In4IrSr in Pmma; r2SCAN+SOC (remark: The undoped crystal's own electrons and holes change the coefficient by 10 μV/K or more up to 10²¹ per cm³ at 300 K, up to 10²¹ at 600 K and up to 10²¹ at 900 K, and the second set's often at heavier doping and lower temperature too. Those values hang on the overlap, and on giving electrons and holes the same relaxation time. HSE06 gives these bands no gap); intrinsic carrier density at 300 K: 3.1e+21 cm^-3; intrinsic carrier density at 600 K: 3.1e+21 cm^-3; intrinsic carrier density at 900 K: 3.2e+21 cm^-3
Sr6Se5 in C2/m; r2SCAN+SOC (remark: The undoped crystal's own electrons and holes change the coefficient by 10 μV/K or more up to 10¹⁸ per cm³ at 300 K, up to 10²⁰ at 600 K and up to 10²⁰ at 900 K, and the second set's often at heavier doping and lower temperature too. Those values, of which some even have their sign reversed, hang on the gap, and on giving electrons and holes the same relaxation time. r2SCAN usually makes a gap too narrow. HSE06 gives these bands a gap of 0.71 eV); intrinsic carrier density at 300 K: 3.5e+16 cm^-3; intrinsic carrier density at 600 K: 5.9e+18 cm^-3; intrinsic carrier density at 900 K: 3.8e+19 cm^-3
BaSb2 in P21/m; r2SCAN+SOC (remark: The undoped crystal's own electrons and holes change the coefficient by 10 μV/K or more up to 10²⁰ per cm³ at 300 K, up to 10²⁰ at 600 K and up to 10²⁰ at 900 K, and the second set's often at heavier doping and lower temperature too. Those values, of which some even have their sign reversed, hang on the overlap, and on giving electrons and holes the same relaxation time. r2SCAN can close a real gap); intrinsic carrier density at 300 K: 5.7e+19 cm^-3; intrinsic carrier density at 600 K: 9.6e+19 cm^-3; intrinsic carrier density at 900 K: 1.6e+20 cm^-3
IrAsP in P21/c; HSE06+SOC; intrinsic carrier density at 600 K: 2.3e+14 cm^-3; intrinsic carrier density at 900 K: 3.5e+16 cm^-3
ordered In0.5Al0.5Sb in P-4m2; r2SCAN+SOC (remark: The undoped crystal's own electrons and holes change the coefficient by 10 μV/K or more up to 10¹⁸ per cm³ at 900 K, and the second set's often at heavier doping and lower temperature too. Those values hang on the gap, and on giving electrons and holes the same relaxation time. r2SCAN usually makes a gap too narrow. HSE06 gives these bands a gap of 1.02 eV); intrinsic carrier density at 600 K: 6.2e+15 cm^-3; intrinsic carrier density at 900 K: 2.1e+17 cm^-3
NaCl-type dysprosium monoarsenide; DFT-HSE06; intrinsic carrier density at 300 K: 2.7e+20 cm^-3; intrinsic carrier density at 600 K: 2.8e+20 cm^-3; intrinsic carrier density at 900 K: 3.1e+20 cm^-3
Al4CoPr in Pmma; r2SCAN+SOC (remark: The undoped crystal's own electrons and holes change the coefficient by 10 μV/K or more up to 10²¹ per cm³ at 300 K, up to 10²¹ at 600 K and up to 10²¹ at 900 K, and the second set's often at heavier doping and lower temperature too. Those values, of which some even have their sign reversed, hang on the overlap, and on giving electrons and holes the same relaxation time. In the DFT code and without spin-orbit coupling, HSE06 gives these bands no gap); intrinsic carrier density at 300 K: 7.5e+20 cm^-3; intrinsic carrier density at 600 K: 8.7e+20 cm^-3; intrinsic carrier density at 900 K: 1e+21 cm^-3
In2MgGeN4 in I-42m; r2SCAN+SOC (remark: The undoped crystal's own electrons and holes change the coefficient by 10 μV/K or more up to 10¹⁸ per cm³ at 900 K, and the second set's often at heavier doping and lower temperature too. Those values hang on the gap, and on giving electrons and holes the same relaxation time. r2SCAN usually makes a gap too narrow. HSE06 gives these bands a gap of 1.94 eV); intrinsic carrier density at 900 K: 2.6e+16 cm^-3
ordered CdSiAs1.5P0.5 in C2; r2SCAN+SOC; intrinsic carrier density at 900 K: 8e+15 cm^-3
Ir4LaB4 in P42/n; HSE06+SOC; intrinsic carrier density at 300 K: 3.4e+21 cm^-3; intrinsic carrier density at 600 K: 3.5e+21 cm^-3; intrinsic carrier density at 900 K: 3.5e+21 cm^-3
HfRu2Si in Fm-3m; HSE06+SOC; intrinsic carrier density at 600 K: 4.3e+16 cm^-3; intrinsic carrier density at 900 K: 1.1e+18 cm^-3
Ba3MgGe2 in Ibam; r2SCAN+SOC (remark: The undoped crystal's own electrons and holes change the coefficient by 10 μV/K or more up to 10¹⁹ per cm³ at 600 K and up to 10²⁰ at 900 K, and the second set's often at heavier doping and lower temperature too. Those values, of which some even have their sign reversed, hang on the gap, and on giving electrons and holes the same relaxation time. r2SCAN usually makes a gap too narrow. HSE06 gives these bands a gap of 0.46 eV); intrinsic carrier density at 300 K: 5.4e+16 cm^-3; intrinsic carrier density at 600 K: 3.7e+18 cm^-3; intrinsic carrier density at 900 K: 2.3e+19 cm^-3